DFT results

## Hf3CrCo5Ni3 (space group R3m)
DFT-PBE results
unit cell volume (hexagonal axes, Z = 3): 473.8 Å³

## HfCoNiSi$_{2}$ (space group I$\bar{4}$m2)
MACE-MPA-0 (machine-learned potential) results
unit cell volume (Z = 2): 135.6 Å³

## PuNi$_{3}$ (space group Pm$\bar{3}$m)
hybrid DFT (HSE06) results
unit cell volume: 56.20 Å³
number of atoms in the cell: 4

## CdZn$_{5}$S$_{4}$Te$_{2}$ (space group Cm)
AM05 results
unit cell volume: 564.7 Å³
number of formula units Z: 2

## Ba$_{3}$Mg$_{2}$Cu$_{2}$P$_{4}$ (space group P$\bar{3}$m1)
hybrid DFT (HSE06) results
unit cell volume (Z = 1): 265.9 Å³

## LiClF$_{4}$ (space group I$\bar{4}$)
DFT (r2SCAN) results
unit cell volume: 172.9 Å³
number of atoms in the cell: 12
volume per atom: 14.41 Å³

## CdCN$_{2}$ (space group R$\bar{3}$m)
PET-MAD-S 1.6 (machine-learned potential) results
unit cell volume (hexagonal axes, Z = 3): 158.2 Å³

## PuGa$_{2}$ (space group P6/mmm)
DFT-PBEsol results
unit cell volume: 57.45 Å³
number of atoms in the cell: 3

## TaWB (space group Cmcm)
DFT (r2SCAN) results
unit cell volume: 153.6 Å³
number of atoms in the cell: 12

## Mn2Al5 (space group P63/mmc)
DFT (r2SCAN) results
unit cell volume: 409.9 Å³
number of formula units Z: 4

## ScInN$_{2}$ (space group P3m1)
PET-OMat-S (machine-learned potential) results
unit cell volume: 121.8 Å³
number of formula units Z: 2
volume per atom: 15.23 Å³

## NbVRh$_{6}$ (space group P$\bar{6}$m2)
DFT-PBEsol results
unit cell volume: 109.9 Å³
number of atoms in the cell: 8
volume per atom: 13.74 Å³

## V$_{3}$IrGeSi$_{3}$ (space group R3)
PET-OMat-S (machine-learned potential) results
unit cell volume (hexagonal axes, Z = 3): 328.0 Å³

## Zr$_{4}$PbC$_{2}$Se (space group P$\bar{6}$m2)
DFT (r2SCAN) results
unit cell volume (Z = 1): 140.9 Å³
volume per atom: 17.61 Å³

## TaW$_{3}$Mo$_{2}$ (space group P4/mmm)
hybrid DFT (HSE06) results
unit cell volume: 95.98 Å³
number of atoms in the cell: 6

## Sr$_{3}$Ca$_{4}$ (space group I4/mmm)
DFT (r2SCAN) results
unit cell volume: 680.8 Å³
number of atoms in the cell: 14

## Na$_{2}$VF$_{6}$ (space group P$\bar{3}$1m)
DFT-PBE results
unit cell volume: 119.9 Å³
number of atoms in the cell: 9

## MnPd2Pb (space group Fm-3m)
hybrid DFT (HSE06) results
unit cell volume (16 atoms): 279.8 Å³

## KAlSnPbO$_{6}$ (space group R3)
MACE-MPA-0 (machine-learned potential) results
unit cell volume (hexagonal axes, Z = 3): 397.6 Å³

## Cu (space group Fm$\bar{3}$m)
DFT (LDA) results
unit cell volume (4 atoms): 43.41 Å³

## AuCu (space group Pmmn)
DFT (r2SCAN) results
unit cell volume: 58.72 Å³
number of formula units Z: 2
volume per atom: 14.68 Å³

## TiGa$_{2}$Al (space group P4/mmm)
DFT (r2SCAN) results
unit cell volume (Z = 1): 61.12 Å³

## Ga$_{2}$AlBN$_{4}$ (space group P$\bar{4}$2m)
SCAN+rVV10 results
unit cell volume (8 atoms): 76.45 Å³

## Al2O3 (space group Pna21)
hybrid DFT (HSE06) results
unit cell volume: 358.0 Å³
number of atoms in the cell: 40